DFT (r2SCAN) predicts that YHf2Ru3 (space group P4/mmm) has a nearest-neighbour bond length d(Hf–Ru) of 2.76 Å and a nearest-neighbour bond length d(Y–Ru) of 2.95 Å. r2SCAN+rVV10 predicts that Zr3Se2 (space group I4/mmm) has a ħω_p of 3.44 eV, a Fermi-surface rms average of vF of 5.29 ×10⁵ m/s, a ρ0λ product of 23.9 ×10⁻¹⁶ Ω m², a minimum plasma energy ħω_p of 0.86 eV, an ωp,max of 4.17 eV and a ρλ along the most favorable axis of 16.3 ×10⁻¹⁶ Ω m².